First-principles data

| Compound | Symmetry | Method | Remark | Total spin moment per formula unit [μB] |
|---|---|---|---|---|
| Au2InPb3 | P-4m2 | r2SCAN | - | 0.00 |
| GaAsSe | R-3m | r2SCAN | - | 0.00 |
| BN2S2OF7 | P2_1/m | r²SCAN+D4 | - | 0.00 |
| TaFe2 | P63/mmc | PBE | - | 2.18 |
| EuAlTeO6 | P312 | r2SCAN | the magnetic order is undecided | 6.00 |
| Ta4ZnGaC | F-43m | r2SCAN | - | 0.00 |
| Sc4SiS3 | I4/mmm | r2SCAN | - | 0.00 |
| Ca2RuAg3O6 | C2/m | HSE06 | other calculations of this phase find no net moment | 3.0 |
| TlBaF5 | R-3 | r2SCAN | - | 0.00 |
| FeTh2Se5 | C2/c | r2SCAN | - | 0.00 |
| Sc2TeSe2 | Immm | HSE06 | - | 0.00 |
| MnW2Se2S4 | Pc | r²SCAN+rVV10 | - | 0.00 |
| Rh2Sb | Pnma | r²SCAN+rVV10 | - | 0.00 |
| MgAl2SiN4 | P2_1 | r²SCAN+rVV10 | - | 0.00 |
| Nb4FeNi | P4/mcc | r2SCAN | - | 0.93 |
| CaFe7O12 | Im-3 | PBEsol | not the ground state | 14.00 |
| Sc5Co4Ge | P4/mmm | LDA | - | 0.00 |
| Gd2CO5 | Cmcm | PBE+U | - | 0.00 |
| cobalt sulfate (CoSO4) | F-43m | r²SCAN+U | - | 0.00 |
| BiGaO3 | P63 | r2SCAN | - | 0.00 |
| BaMo2O4 | I4_1/amd | SCAN+rVV10 | - | 0.00 |
| Li2ReO3 | P4/mmm | r2SCAN | - | 0.00 |
| Ni10SnP3 | P-3m1 | r2SCAN | - | 0.00 |
| Ca3MgSnTe5 | P6_3mc | r²SCAN+rVV10 | - | 0.00 |